Calculated properties

| crystal | space group | method | L* | CIELAB a* | CIE 1976 b* coordinate | CIELAB chroma C* |
|---|---|---|---|---|---|---|
| LiCoGa5 intermetallic | P4/mmm, no. 123 | DFT (r2SCAN) | 82 | 2 | 0.00 | 2 |
| Sr2Ca3Pd2 | C2/m | DFT (r2SCAN) | 83 | -1 | 18 | 18 |
| PdZnInGa intermetallic | I4mm, no. 107 | DFT (r2SCAN) | 86 | 0.00 | 2 | 2 |
| Ni5CuAl6 intermetallic | Cmmm, no. 65 | DFT (r2SCAN) | 70 | -8 | -11 | 14 |
| SrCa2Zn2 | Cmmm | DFT (r2SCAN) | 88 | 0.00 | 6 | 6 |
| ytterbium palladium silicide YbPd2Si | Pnma, no. 62 | DFT (r2SCAN) | 77 | -4 | 6 | 7 |
| Li8AuIn2 intermetallic | R-3m, no. 166 | DFT (r2SCAN) | 91 | -7 | 20 | 21 |
| Ru2Ir3Zn | P4/mmm | DFT (r2SCAN) | 86 | 0.00 | -1 | 1 |
| strontium chromium tantalum oxide Sr4CrTa3O12 | Im-3m, no. 229 | r²SCAN+U | 29 | -10 | -15 | 18 |
| magnesium cobalt germanide MgCo2Ge | Fm-3m, no. 225 | DFT (r2SCAN) | 79 | -3 | 8 | 9 |
| nickel gallium germanide Ni6GaGe | P4/mmm, no. 123 | DFT (r2SCAN) | 87 | -3 | 6 | 7 |
| CoZn | P4/mmm | DFT (r2SCAN) | 77 | 3 | 2 | 4 |
| BaSrCa2Ag4 intermetallic | R-3m, no. 166 | DFT (r2SCAN) | 73 | -5 | -7 | 9 |
| Y2Pt5Ga4 intermetallic | Fmmm, no. 69 | DFT (r2SCAN) | 76 | 1 | 6 | 6 |
| AgAu7 intermetallic | Fm-3m, no. 225 | DFT (r2SCAN) | 83 | 19 | 24 | 30 |
| Sc2MgIr intermetallic | P4/mmm, no. 123 | DFT (r2SCAN) | 76 | -2 | 12 | 12 |
| YIrGa5 | P4/mmm | DFT (r2SCAN) | 79 | -1 | 4 | 4 |
| Sc3ZrAg2 | P4/mmm | DFT (r2SCAN) | 76 | 5 | 4 | 7 |
| strontium nickel germanide SrNi4Ge2 | I4/mcm, no. 140 | DFT (r2SCAN) | 70 | 6 | 4 | 8 |
| Y2PtAg | Pmc21 | DFT (r2SCAN) | 75 | 4 | 6 | 7 |
| strontium calcium nickel arsenide SrCaNi2As2 | P-3m1, no. 164 | DFT (r2SCAN) | 70 | -4 | 8 | 9 |
| Ca4AgAl3 intermetallic | Pmm2, no. 25 | DFT (r2SCAN) | 83 | 2 | 1 | 2 |
| C2SeTi4 | Cmcm, no. 63 | DFT (r2SCAN) | 74 | 1 | 5 | 5 |
| Fe2CrAl intermetallic | P4/mmm, no. 123 | DFT (r2SCAN) | 80 | -2 | 0.00 | 2 |